Simulation summary

[r2SCAN] monoclinic Cs2SnCl4Br2 (space group C2/m) (remark: doubtful): hole mass (harmonic mean over directions) = 2.291 m_e
[r2SCAN] Cd6HgSe3Te4 (space group R3m): hole mass (harmonic mean over directions) = 0.179 m_e
[LDA] cadmoindite (In2CdS4): hole mass (harmonic mean over directions) = 0.919 m_e [measured: hole mass 0.3 m_e]
[r2SCAN+D3(BJ)-ATM] orthorhombic ordered AgGa0.5Al0.5O2 (space group Pmma) (remark: doubtful): hole mass (harmonic mean over directions) = 1.490 m_e
[HSE06] trigonal RaAs2O6 (space group P-31m) (remark: doubtful): hole mass (harmonic mean over directions) = 1.794 m_e
[PBEsol] tetragonal MgZnGeSe4 (space group I-4) (remark: doubtful): hole mass (harmonic mean over directions) = 0.664 m_e
[GLLB-SC] Ruddlesden-Popper Sr2TiO4, uniaxial [110] strain of +4.5%, laterally clamped (remark: doubtful): hole mass (harmonic mean over directions) = 2.240 m_e
[MS2] rhombohedral InGaCdO4 (space group R3m), same cell size and shape as InGaZnO4: hole mass (harmonic mean over directions) = 1.304 m_e